When NaGaO2 (Pna21) is calculated with HSE06 hybrid DFT, the cell volume V is 211.7 Å³ and the number of formula units Z is 4.
When InAgCa₂Se₄ (I4̄2m) is calculated with r2SCAN meta-GGA, the cell volume V is 508.0 Å³, the number of formula units Z is 2 and the volume per atom is 31.75 Å³.
When Sc₄Ba₃O₉ (R3̄) is calculated with GGA-PBEsol, the cell volume V (hexagonal axes, 48 atoms) is 677.5 Å³.
We ran r2SCAN meta-GGA on MgHfB4 (P6/mmm) and found that its cell volume V is 58.86 Å³ and its number of formula units Z is 1.
We ran PET-MAD-S 1.6 (machine-learned potential) on In3GaAl2Sb5P (Cm) and found that its cell volume V is 728.2 Å³, its number of formula units Z is 2 and its volume per atom is 30.34 Å³.
When ScIn₃N₄ (R3m) is calculated with GGA-PBEsol, the cell volume V (hexagonal axes) is 363.2 Å³, the number of formula units Z is 3 and the volume per atom is 15.13 Å³.
We ran r2SCAN meta-GGA on Zn2Ge2PAs3 (P1) and found that its cell volume V is 351.3 Å³ and its number of atoms in the cell is 16.
When Sn₂AlCo₂ (P3̄m1) is calculated with HSE06 hybrid DFT, the cell volume V (5 atoms) is 77.63 Å³.
When La8Pd2Se2S3O (C2/m) is calculated with r2SCAN meta-GGA, the cell volume V (32 atoms) is 829.3 Å³.
When WSbBi (I4/mmm) is calculated with r2SCAN+rVV10, the cell volume V is 308.1 Å³ and the number of atoms in the cell is 12.
We ran r2SCAN+rVV10 on SnBa₂Te₃ (Pnma) and found that its cell volume V is 942.5 Å³, its number of formula units Z is 4 and its volume per atom is 39.27 Å³.
When Sn₂RbCsCl₆ (P4/mmm) is calculated with GGA-PBEsol, the cell volume V is 332.7 Å³ and the number of formula units Z is 1.